In3O3N in #166, at 600 K / DFT-r2SCAN / third-order force as a percentage of the second-order force for classical thermal displacements 25 / Γ_4ph as a percentage of Γ_total for heat-carrying phonons 11 / 100 × κC/(κP + κC) 5
half-Heusler TiIrAs in #216, at 300 K / DFT-r2SCAN / third-order force as a percentage of the second-order force for classical thermal displacements 13 / Γ_4ph as a percentage of Γ_total for heat-carrying phonons 3 / 100 × κC/(κP + κC) 1
MnGe2Se4 in #166, at 300 K / r2SCAN+rVV10 / third-order force as a percentage of the second-order force for classical thermal displacements 21 / Γ_4ph as a percentage of Γ_total for heat-carrying phonons 11 / 100 × κC/(κP + κC) 3
CuMgInTe3 in #8, at 300 K / r2SCAN+rVV10 / third-order force as a percentage of the second-order force for classical thermal displacements 22 / Γ_4ph as a percentage of Γ_total for heat-carrying phonons 19 / 100 × κC/(κP + κC) 1
LaCuTeS in #14, at 600 K / DFT-r2SCAN / third-order force as a percentage of the second-order force for classical thermal displacements 29 / Γ_4ph as a percentage of Γ_total for heat-carrying phonons 15 / 100 × κC/(κP + κC) 20
Ba2LaAlTe5 in #36, at 300 K / r2SCAN+rVV10 / third-order force as a percentage of the second-order force for classical thermal displacements 21 / Γ_4ph as a percentage of Γ_total for heat-carrying phonons 13 / 100 × κC/(κP + κC) 8
Ta2O5 in #8, at 300 K / DFT-r2SCAN / third-order force as a percentage of the second-order force for classical thermal displacements 13 / Γ_4ph as a percentage of Γ_total for heat-carrying phonons 9 / 100 × κC/(κP + κC) 23
Au3SnP7 in P21/m, at 600 K / DFT-r2SCAN / third-order force as a percentage of the second-order force for classical thermal displacements 24 / Γ_4ph as a percentage of Γ_total for heat-carrying phonons 19 / 100 × κC/(κP + κC) 20
ScInO3 in #194, at 600 K / DFT-r2SCAN / third-order force as a percentage of the second-order force for classical thermal displacements 23 / Γ_4ph as a percentage of Γ_total for heat-carrying phonons 9 / 100 × κC/(κP + κC) 9
YNb3S6 in #193, at 300 K / DFT-r2SCAN / third-order force as a percentage of the second-order force for classical thermal displacements 14 / Γ_4ph as a percentage of Γ_total for heat-carrying phonons 3 / 100 × κC/(κP + κC) 1
w-BN in P63mc, at 300 K / DFT-r2SCAN / third-order force as a percentage of the second-order force for classical thermal displacements 7 / Γ_4ph as a percentage of Γ_total for heat-carrying phonons 1 / 100 × κC/(κP + κC) 0.00
alpha-VO(TeO3), at 600 K / r2SCAN+U / third-order force as a percentage of the second-order force for classical thermal displacements 20 / Γ_4ph as a percentage of Γ_total for heat-carrying phonons 7 / 100 × κC/(κP + κC) 14
Gd3WO6(BO3) in #173, at 300 K / DFT-r2SCAN / third-order force as a percentage of the second-order force for classical thermal displacements 14 / Γ_4ph as a percentage of Γ_total for heat-carrying phonons 5 / 100 × κC/(κP + κC) 16
AuGaO2 in #194, at 600 K / DFT-r2SCAN / third-order force as a percentage of the second-order force for classical thermal displacements 24 / Γ_4ph as a percentage of Γ_total for heat-carrying phonons 16 / 100 × κC/(κP + κC) 3
Mg6Sn2Si in Immm, at 600 K / DFT-r2SCAN / third-order force as a percentage of the second-order force for classical thermal displacements 29 / Γ_4ph as a percentage of Γ_total for heat-carrying phonons 9 / 100 × κC/(κP + κC) 10
TbWB4 in #55, at 600 K / DFT-r2SCAN / third-order force as a percentage of the second-order force for classical thermal displacements 16 / Γ_4ph as a percentage of Γ_total for heat-carrying phonons 4 / 100 × κC/(κP + κC) 3
YCrSeO6 in P-31c, at 300 K / r2SCAN+U / third-order force as a percentage of the second-order force for classical thermal displacements 12 / Γ_4ph as a percentage of Γ_total for heat-carrying phonons 4 / 100 × κC/(κP + κC) 3
Ga2S3 in #44, at 300 K / DFT-r2SCAN / third-order force as a percentage of the second-order force for classical thermal displacements 18 / Γ_4ph as a percentage of Γ_total for heat-carrying phonons 12 / 100 × κC/(κP + κC) 1
MgCdS2 in Pna21, at 300 K / DFT-r2SCAN / third-order force as a percentage of the second-order force for classical thermal displacements 23 / Γ_4ph as a percentage of Γ_total for heat-carrying phonons 12 / 100 × κC/(κP + κC) 2
Ho2O2S in P-3m1, at 600 K / DFT-r2SCAN / third-order force as a percentage of the second-order force for classical thermal displacements 20 / Γ_4ph as a percentage of Γ_total for heat-carrying phonons 8 / 100 × κC/(κP + κC) 2
NaSnN in P63mc, at 600 K / r2SCAN+rVV10 / third-order force as a percentage of the second-order force for classical thermal displacements 27 / Γ_4ph as a percentage of Γ_total for heat-carrying phonons 21 / 100 × κC/(κP + κC) 2
BaGaGeH in #156, at 600 K / DFT-r2SCAN / third-order force as a percentage of the second-order force for classical thermal displacements 30 / 100 × κC/(κP + κC) 3
Ca2HfSnN4 in #10, at 600 K / DFT-r2SCAN / third-order force as a percentage of the second-order force for classical thermal displacements 18 / Γ_4ph as a percentage of Γ_total for heat-carrying phonons 15 / 100 × κC/(κP + κC) 12
Ba4GaSbO8 in #65, at 300 K / DFT-r2SCAN / third-order force as a percentage of the second-order force for classical thermal displacements 16 / Γ_4ph as a percentage of Γ_total for heat-carrying phonons 8 / 100 × κC/(κP + κC) 7